Simulation summary

LaBrI₂ (space group Cmcm) was studied in rVV10, where its unit cell volume (16 atoms) equals 598.0 Å³. KLiBi₂O₆ (potassium lithium bismuth oxide) (space group R3) was studied in DFT-r2SCAN, where its unit cell volume (hexagonal axes) equals 511.2 Å³ and its number of formula units Z equals 3. Within r²SCAN+U+rVV10, CsMn₄Cl₉ (cesium manganese chloride) (space group I4₁/a) is found to have a unit cell volume (Z = 4) of 1383 Å³. Within DFT-PBE, TiSi2 (space group Fm-3m) is found to have a unit cell volume of 210.4 Å³ and a number of formula units Z of 4. Within r²SCAN+U, Mn3SiO8 (space group P2/m) is found to have a unit cell volume of 106.4 Å³ and a number of formula units Z of 1. intermetallic AgAuZn (space group Imm2) was studied in DFT-r2SCAN, where its unit cell volume equals 97.26 Å³ and its number of atoms in the cell equals 6. Pt₁₀PbSi (platinum lead silicide) (space group Pmmm) was studied in r²SCAN+rVV10, where its unit cell volume equals 185.9 Å³, its number of atoms in the cell equals 12 and its volume per atom equals 15.49 Å³. TiWN (titanium tungsten nitride) (space group P3m1) was studied in DFT-PBE, where its unit cell volume (Z = 1) equals 36.84 Å³ and its volume per atom equals 12.28 Å³. Tl2CS3 (space group C2/c) was studied in DFT-HSE06, where its unit cell volume equals 730.3 Å³ and its number of formula units Z equals 4. intermetallic Zr₃AgAu₅Al₃ (space group Imm2) was studied in N12, where its unit cell volume (Z = 2) equals 429.6 Å³. Within DFT-PBE, Li₂HfWO₆ (lithium hafnium tungsten oxide) (space group R3) is found to have a unit cell volume (hexagonal axes, 30 atoms) of 327.4 Å³ and a volume per atom of 10.91 Å³. potassium nitrite (KNO₂) (space group P2₁/c) was studied in DFT-r2SCAN, where its unit cell volume (16 atoms) equals 281.3 Å³ and its volume per atom equals 17.58 Å³. Within DFT-PBEsol, CdInPS (space group R3m) is found to have a unit cell volume (hexagonal axes, Z = 3) of 299.7 Å³. Within r²SCAN+rVV10, Ga₂HfCl₆ (gallium hafnium chloride) (space group P3̄1m) is found to have a unit cell volume (9 atoms) of 260.2 Å³. C15 ZrFe₂ was studied in DFT-PBEsol, where its unit cell volume (Z = 8) equals 331.9 Å³ and its volume per atom equals 13.83 Å³. CdBr (space group R-3m) was studied in DFT-HSE06, where its unit cell volume (hexagonal axes, Z = 6) equals 418.1 Å³ and its volume per atom equals 34.84 Å³. Within DFT-PBEsol, Rh2AgSn (space group Fm-3m) is found to have a unit cell volume (16 atoms) of 249.4 Å³. Within r²SCAN+rVV10, tantalum oxytriiodide (TaOI₃) (space group C2/m) is found to have a unit cell volume of 620.6 Å³, a number of formula units Z of 4 and a volume per atom of 31.03 Å³. Within PET-OMat-S (machine-learned potential), intermetallic Zr₄FeCu₃ (space group P4/mmm) is found to have a unit cell volume (8 atoms) of 136.6 Å³. molybdenum phosphide (MoP) (space group I4₁md) was studied in DFT-PBEsol, where its unit cell volume equals 113.5 Å³ and its number of formula units Z equals 4. Within DFT (LDA), Rb₂LiCrI₆ (rubidium lithium chromium iodide) (space group P3̄m1) is found to have a unit cell volume (Z = 1) of 341.7 Å³. Within HISS, LuScN2 (space group C2/m) is found to have a unit cell volume (Z = 6) of 296.0 Å³. intermetallic Fe₈Co₂GaSn (space group I4/mmm) was studied in DFT-HSE06 (remark: doubtful: it relaxed to a cell whose proportions differ from the given one's by over 8%), where its unit cell volume equals 322.0 Å³ and its number of atoms in the cell equals 24. HgZnSSe (space group R3m) was studied in DFT-PBE, where its unit cell volume (hexagonal axes) equals 301.9 Å³ and its number of atoms in the cell equals 12.